First-principles data

Task: estimate the r2SCAN result for TiW [Pmmn].
Answer: bulk over shear modulus 2.70, longitudinal sound speed 4.92 km/s, transverse sound speed 2.45 km/s, mean sound speed 2.75 km/s, Debye temperature 324 K and minimum lattice thermal conductivity 0.85 W/(m K)

Task: estimate the r2SCAN result for LiSrLuS3 [C2/m].
Answer: bulk over shear modulus 1.54, longitudinal sound speed 4.95 km/s, transverse sound speed 2.92 km/s, mean sound speed 3.24 km/s, Debye temperature 345 K and minimum lattice thermal conductivity 0.77 W/(m K)

Q: What does r2SCAN give for Mn3Pd12Pt [P4/mmm] (remark: metallic, and in good metals electrons carry most of the heat)?
A: The bulk over shear modulus is 2.84, the longitudinal sound speed is 4.71 km/s, the transverse sound speed is 2.31 km/s, the mean sound speed is 2.59 km/s, the Debye temperature is 314 K and the minimum lattice thermal conductivity is 0.86 W/(m K).

Task: estimate the r2SCAN+rVV10 result for Cd(C4H3N2Cl)2(SCN)2 [P-1].
Answer: bulk over shear modulus 1.90, longitudinal sound speed 3.36 km/s, transverse sound speed 1.87 km/s, mean sound speed 2.08 km/s, Debye temperature 256 K and minimum lattice thermal conductivity 0.67 W/(m K)